First-principles data

HgIrF₆ in #148 was studied in r2SCAN+D3(BJ), where its volume of the conventional unit cell (hexagonal axes) equals 336.1 Å³ and its number of formula units Z equals 3.
tetragonal SrZrO3 in I4/mcm was studied in rigid-ion Morse (force field), where its cell volume (20 atoms) equals 282.4 Å³.
Pt₃AgCu₈ in #12 was studied in GGA-PBEsol, where its volume of the unit cell (Z = 2) equals 306.5 Å³ and its volume per atom equals 12.77 Å³.
Within r²SCAN, Dy₅(BO₃)₂F₉ in #15 is found to have a unit cell volume (88 atoms) of 1001 Å³.
Ta₂Ni₄Al₃Ge₃ in #139 was studied in r²SCAN, where its volume of the unit cell equals 321.2 Å³, its number of formula units Z equals 2 and its volume per atom equals 13.38 Å³.
Within GGA-PBEsol, Sr₂ScMnO₅F in #47 (remark: not the ground state) is found to have a volume of the unit cell (Z = 1) of 121.5 Å³.
BaRuTeO₆ in #149 was studied in r²SCAN, where its volume of the conventional unit cell equals 138.7 Å³, its number of atoms in the cell equals 9 and its volume per atom equals 15.41 Å³.
Within GGA-PBEsol, Nb₃Mn₂Pd in #123 is found to have a unit-cell volume (Z = 1) of 87.80 Å³ and a volume per atom of 14.63 Å³.